DFT results

Task: estimate the r2SCAN result for GaIrSi (Aea2).
Answer: magnetic moment 0.00 μB per formula unit

Q: What does r2SCAN give for Ni2Ca2H5 (P4/mmm)?
A: The net moment per formula unit is 0.00 μB.

Q: What does r2SCAN give for SnCoAg2S4 (I-4)?
A: The net moment per formula unit is 0.00 μB.

Q: What does PBE+U give for InGd3O6 (R-3)?
A: The net moment is 0.00 μB/formula unit.

Q: What does r2SCAN+rVV10 give for V6RhSi (Pm-3)?
A: The total magnetic moment is 0.00 μB/formula unit.

Task: estimate the r2SCAN result for NiCo3As3S5 (R3).
Answer: total spin moment 2.00 μB per formula unit

Task: estimate the r2SCAN+U result for VSrF6 (Fm-3m) (remark: the magnetic order is undecided).
Answer: net moment per formula unit 1.00 μB

Task: estimate the HSE06 result for europium dicarbide (I4/mmm) (remark: other calculations of this phase find no net moment).
Answer: total magnetization 7.00 μB per formula unit

Task: estimate the r2SCAN+rVV10 result for Hg3Te2Cl2 (I213).
Answer: magnetic moment 0.00 μB/formula unit

Task: estimate the r2SCAN result for Zr5Si3N (P6_3/mcm).
Answer: net moment per formula unit 0.00 μB

Task: estimate the HSE12s result for Fe2Co (I4/mmm).
Answer: magnetic moment 8.05 μB per formula unit

Task: estimate the r2SCAN result for OsLaGe3 (I4mm).
Answer: total spin moment 0.00 μB per formula unit

Task: estimate the HISS result for PtV2Se6 (C2/m) (remark: other calculations of this phase find no net moment).
Answer: net moment 2.78 μB/formula unit

Q: What does r2SCAN give for Re3WO (P-3m1)?
A: The total magnetic moment per formula unit is 0.00 Bohr magnetons.

Q: What does PBEsol give for Ti3C2Sb (P6_3/mmc)?
A: The net magnetic moment is 0.00 μB per formula unit.

Q: What does PBEsol give for NiCo3 (P6_3/mmc)?
A: The net moment is 5.44 μB/formula unit.

Q: What does r2SCAN give for YGdO2 (P6_3/mmc)?
A: The magnetic moment is 0.00 μB per formula unit.

Task: estimate the r2SCAN+rVV10 result for VScCoS4 (C2/m).
Answer: magnetic moment per formula unit 0.00 μB

Task: estimate the HSE06 result for GeSe2 (I-42d).
Answer: magnetic moment per formula unit 0.00 μB

Task: estimate the rev-vdW-DF2 result for Pt4CrHf (Pmmm) (remark: not the ground state).
Answer: magnetic moment per formula unit 1.91 μB

Task: estimate the r2SCAN+U result for Mn2NaKF6 (Cm).
Answer: total spin moment 0.00 μB per formula unit

Q: What does r2SCAN give for IrGa3 (P42/mnm)?
A: The net moment per formula unit is 0.00 μB.

Q: What does r2SCAN+rVV10 give for SnHgRb2S4 (C2)?
A: The total magnetization is 0.00 μB per formula unit.

Task: estimate the r2SCAN+U result for V5Mg3O8 (R-3m).
Answer: total spin moment 0.00 μB/formula unit